Bi1 K1 P2 S6 [P2$_{1}$, #4] by r2SCAN+rVV10 → volume of the conventional unit cell (Z = 2) 478.6 Å³, volume per atom 23.93 Å³
C1 Zn1 Zr2 [P6$_{3}$/mmc, #194] by r²SCAN → unit cell volume (8 atoms) 136.7 Å³
Ac2 F2 Se1 Te1 [P-3m1, #164] by GGA-PBEsol → unit cell volume (6 atoms) 143.7 Å³
Pt2 Se6 Sn1 [P-3m1, #164] by PBE+D3(BJ) → conventional cell volume 194.7 Å³, number of formula units Z 1
BaCaW2S6 [P4/mmm] by GGA-PBEsol → unit-cell volume (10 atoms) 209.0 Å³
IrPtCu2Al8 [P422] by GGA-PBE → unit-cell volume 186.4 Å³, number of atoms in the cell 12
zinc(II) sulfide (ZnS) [P3m1, #156] by r²SCAN → unit-cell volume (Z = 16) 625.3 Å³
Br2 Cl4 Cs2 La1 Na1 [I4/mmm, #139] by GGA-PBEsol → cell volume (Z = 2) 683.2 Å³, volume per atom 34.16 Å³
Pb2O3 [P21/c] by AM05 → unit-cell volume (Z = 4) 313.6 Å³
In1 Pt9 V2 [P4/mmm, #123] by r²SCAN → volume of the unit cell (Z = 1) 183.0 Å³
CuAu-ordered AlGaN$_{2}$ by r²SCAN → cell volume V 43.56 Å³, number of formula units Z 1
Cu3Al [Pmm2] by MACE-MPA-0 (machine-learned potential) → cell volume 50.29 Å³, number of atoms in the cell 4
Fe3UO6 [R-3] by r2SCAN+rVV10 → volume of the unit cell (hexagonal axes) 360.3 Å³, number of atoms in the cell 30
I1 Mg2 P1 [R3m, #160] by r²SCAN → cell volume V (hexagonal axes) 306.1 Å³, number of atoms in the cell 12, volume per atom 25.51 Å³
MgZn2-type W$_{2}$Ni$_{3}$Si by r²SCAN → unit cell volume (12 atoms) 144.2 Å³
Mn1 Ni1 Rh1 Sc1 [Pmmm, #47] by r²SCAN → volume of the conventional unit cell 58.29 Å³, number of atoms in the cell 4, volume per atom 14.57 Å³